Simulation summary

Bi₅Nb₂O₁₂ (C2/m)
functional: HSE06
calculated energy band gap: 1.62 eV

K₂CdThTe₄ (P2/m)
functional: r2SCAN
calculated energy band gap: 1.29 eV

W4Al17 (C2/c)
functional: r2SCAN
calculated energy band gap: 0.00 eV

La₅Y₃P₈ (R-3m)
functional: r²SCAN+rVV10
calculated energy band gap: 0.00 eV